TlSmSe2 [R-3m]; r2SCAN+rVV10; electron mass (in the ab plane) 0.50 m_e; electron mass (along c) 5.8 m_e
Tl2CdSnCl6 (thallium cadmium tin chloride) [R-3]; r2SCAN+rVV10; electron mass (in the ab plane) 0.44 m_e; electron mass (along c) 0.51 m_e